Within HSE06, electrons trapped by the film itself in ZrO glass (atomic ratio Zr:O = 33.3:66.7) (site-averaged) (remark: this method failed its lab check; a learned potential made the glass) is found to have an acceptor ionization energy (0/−1) of 4.61 eV, an acceptor level (0/−1) below E_c of 0.60 eV, a double acceptor level (−1/−2) above E_v of 4.75 eV, a double acceptor level (−1/−2) below E_c of 0.46 eV, a transition level (0/−2) above E_v of 4.68 eV and a transition level (0/−2) below E_c of 0.53 eV. An I(Te) center in monoclinic GaTe (4i site at (0.04, 0, 0.33)) was studied in r2SCAN+rVV10 with HSE06 band edges, where its transition level (+1/−1) above E_v equals 1.28 eV and its transition level (+1/−1) below E_c equals 0.40 eV. A Si(P) center in LaAs2P3 [P21/m] (crystallographic site 4f, (x, y, z) = (0.38, 0.59, 0.02)) was studied in r2SCAN with HSE06 band edges, where its acceptor ionization energy (0/−1) equals 0.02 eV and its acceptor level (0/−1) below E_c equals 0.07 eV. Interstitial As in chalcopyrite Ga2AsP [I-42d] was studied in HSE06 (remark: further charges may be stable), where its transition level (+1/−1) above E_v equals 1.07 eV and its transition level (+1/−1) below E_c equals 0.98 eV. A C(O) center in AgZnPO4 [P21] (at (0.33, 0.47, 0.16), Wyckoff 2a) was studied in r2SCAN with HSE06 band edges, where its double donor level (+2/+1) above E_v equals 0.29 eV, its double donor level (+2/+1) below E_c equals 3.60 eV, its donor level (+1/0) above E_v equals 1.24 eV, its donor ionization energy (+1/0) equals 2.65 eV, its acceptor ionization energy (0/−1) equals 2.59 eV and its acceptor level (0/−1) below E_c equals 1.31 eV. Within r2SCAN with HSE06 band edges, Ge on B's site in γ-BiB3O6 [P21/c] (site 4e at 0.32 0.66 0.79) is found to have a transition level (+1/−1) above E_v of 3.64 eV and a transition level (+1/−1) below E_c of 1.30 eV. Within r2SCAN with HSE06 band edges, a P(Al) center in wurtzite AlN is found to have a transition level (+2/0) above E_v of 4.08 eV, a transition level (+2/0) below E_c of 1.52 eV, a transition level (0/−2) above E_v of 4.80 eV and a transition level (0/−2) below E_c of 0.80 eV. A Mg(La) center in LaCuOSe [P4/nmm] was studied in r2SCAN with HSE06 band edges, where its acceptor ionization energy (0/−1) equals 0.04 eV and its acceptor level (0/−1) below E_c equals 2.68 eV. Within HSE06, Al(Zr)–Ga(Hf) in HfZrO4 [Pc] (ordered alloy) (remark: some electrons of Al_Zr–Ga_Hf(-4) may be the host's own; the host may rearrange around Al_Zr–Ga_Hf(-4)) is found to have a transition level (−2/−4) above E_v of 5.40 eV and a transition level (−2/−4) below E_c of 0.18 eV. Within HSE06, a V(Mo) center in 2H-MoSe2 is found to have a donor level (+1/0) above E_v of 0.06 eV, a donor ionization energy (+1/0) of 1.35 eV, an acceptor ionization energy (0/−1) of 0.43 eV, an acceptor level (0/−1) below E_c of 0.98 eV, a double acceptor level (−1/−2) above E_v of 1.02 eV and a double acceptor level (−1/−2) below E_c of 0.39 eV. As on Zn's site in alpha-BaZn2As2 [Pnma] (site 4c at 0.05 0.25 0.62) was studied in r2SCAN with HSE06 band edges, where its donor level (+1/0) above E_v equals 0.27 eV, its donor ionization energy (+1/0) equals 0.51 eV, its acceptor ionization energy (0/−1) equals 0.38 eV and its acceptor level (0/−1) below E_c equals 0.40 eV. A Se(Cd) center in Cd4ZnSe5 [R3m] (at (0, 0, 0.4), Wyckoff 3a) was studied in r2SCAN+rVV10 with HSE06 band edges, where its double acceptor level (−1/−2) above E_v equals 1.39 eV and its double acceptor level (−1/−2) below E_c equals 0.18 eV. Within DD-RSH-CAM, Cl on O's site in PdSO4 [C2/c] (site 8f at 0.01 0.22 0.09) is found to have a donor level (+1/0) above E_v of 3.43 eV, a donor ionization energy (+1/0) of 2.22 eV, an acceptor ionization energy (0/−1) of 3.73 eV and an acceptor level (0/−1) below E_c of 1.91 eV. A F(Te) center in TlBiTe2 [R-3m] was studied in HSE06 (remark: further charges may be stable), where its transition level (+1/−3) above E_v equals 0.65 eV and its transition level (+1/−3) below E_c equals 0.01 eV. Within HSE06, a C(O) center in ferroelectric orthorhombic HfO2 (at (0.23, 0.96, 0.75), Wyckoff 4a) is found to have a double acceptor level (−1/−2) above E_v of 3.04 eV and a double acceptor level (−1/−2) below E_c of 3.05 eV. An O(i) center in Sr4As2O [I4/mmm] was studied in DD-RSH-CAM (remark: further charges may be stable), where its transition level (0/−2) above E_v equals 1.03 eV and its transition level (0/−2) below E_c equals 1.04 eV. Within DD-RSH-CAM, a Li(Zn) center in K3Zn2F7 [I4/mmm] (remark: further charges may be stable) is found to have an acceptor ionization energy (0/−1) of 2.31 eV and an acceptor level (0/−1) below E_c of 8.94 eV. A Cr(Mg) center in AgMg2AlSe4 [I-42m] was studied in HSE06, where its donor level (+1/0) above E_v equals 0.50 eV, its donor ionization energy (+1/0) equals 2.41 eV, its acceptor ionization energy (0/−1) equals 2.42 eV and its acceptor level (0/−1) below E_c equals 0.49 eV. Within r2SCAN with HSE06 band edges, a V(O) center in SnTe3O8 [Ia-3] (crystallographic site 16c, frac. coords. [0.17, 0.17, 0.17]) (remark: further charges may be stable) is found to have a transition level (+2/0) above E_v of 2.73 eV and a transition level (+2/0) below E_c of 1.92 eV. Within r2SCAN with HSE06 band edges, a Na(Cd) center in Suzuki-type Na6CdCl8 (remark: further charges may be stable) is found to have an acceptor ionization energy (0/−1) of 1.80 eV and an acceptor level (0/−1) below E_c of 3.80 eV. A V(O) center in double perovskite Ca3TeO6 (4e Wyckoff site, (x, y, z) = (0.17, 0.18, 0.45)) was studied in DD-RSH-CAM (remark: further charges may be stable), where its transition level (+2/0) above E_v equals 3.81 eV and its transition level (+2/0) below E_c equals 3.47 eV. Within HSE06, a W(La) center in LaO glass (atomic ratio La:O = 40:60) (site-averaged) (remark: this method failed its lab check; a learned potential made the glass) is found to have an acceptor ionization energy (0/−1) of 4.09 eV, an acceptor level (0/−1) below E_c of 0.69 eV, a transition level (+3/+1) above E_v of 3.24 eV and a transition level (+3/+1) below E_c of 1.54 eV. Within DD-RSH-CAM, a Si(Ga) center in CdGa4As4S [R3m] (at (0, 0, 0.4), Wyckoff 3a) is found to have a donor level (+1/0) above E_v of 1.42 eV and a donor ionization energy (+1/0) of 0.00 eV. Li(Ga)–P(N) in hexagonal GaN was studied in HSE06 (remark: Li_Ga–P_N(+2) can rearrange into a lower defect; Li_Ga–P_N can rearrange into a lower defect), where its transition level (+2/−1) above E_v equals 1.34 eV and its transition level (+2/−1) below E_c equals 1.86 eV. Within HSE06, a Si(B) center in PrBO3 [Pnma] (remark: further charges may be stable; 4f levels left out) is found to have a transition level (+1/−1) above E_v of 3.76 eV and a transition level (+1/−1) below E_c of 2.59 eV. As on Se's site in SrTeSe2 [Pm] (site 2c at -0.01 0.25 0.65) was studied in r2SCAN+rVV10 with HSE06 band edges, where its acceptor ionization energy (0/−1) equals 0.07 eV and its acceptor level (0/−1) below E_c equals 0.87 eV. A V(Se) center in Al4SnSe7 [Pc] (at (0.37, 0.42, 0.69), Wyckoff 2a) was studied in DD-RSH-CAM, where its transition level (+2/0) above E_v equals 1.20 eV, its transition level (+2/0) below E_c equals 2.45 eV, its transition level (0/−2) above E_v equals 2.93 eV and its transition level (0/−2) below E_c equals 0.72 eV. A Si(i) center in Zn2SiO4 [I-42d] was studied in DD-RSH-CAM (remark: further charges may be stable), where its transition level (+4/+2) above E_v equals 4.01 eV, its transition level (+4/+2) below E_c equals 2.81 eV, its transition level (+2/0) above E_v equals 5.46 eV and its transition level (+2/0) below E_c equals 1.36 eV. An Al(Mg) center in MgHg2CdTe4 [I-42m] was studied in r2SCAN+rVV10 with HSE06 band edges, where its donor level (+1/0) above E_v equals 1.11 eV and its donor ionization energy (+1/0) equals 0.01 eV. A H(i) center in Na3SmBr6 [R-3] was studied in r2SCAN+rVV10 with HSE06 band edges (remark: 4f levels left out), where its transition level (+1/−1) above E_v equals 3.22 eV and its transition level (+1/−1) below E_c equals 2.36 eV. An O(i) center in Te2SeO7 [Pmn21] was studied in HSE06, where its transition level (0/−2) above E_v equals 1.76 eV and its transition level (0/−2) below E_c equals 2.79 eV. A H(i) center in Ca3SiO [Pnma] was studied in DD-RSH-CAM, where its donor level (+1/0) above E_v equals 0.54 eV and its donor ionization energy (+1/0) equals 0.00 eV.